Calculated properties

With PySCF (PBE0-D3 in an embedded cluster), we obtain for CO on NaF(001) an E_binding of 0.102 eV. With our DFT code (r2SCAN, Freysoldt), we obtain for a gate stack of 3 nm HfO2 on 1.1 nm SiO2 with isolated Sn dopants in the HfO2 an E_binding of 0.000 eV, a log10 of the gate threshold voltage drift in mV of -0.854, a common logarithm of the gate leakage in amperes per square centimeter of -3.13 and a log10 RTS noise [µV] of 2.19.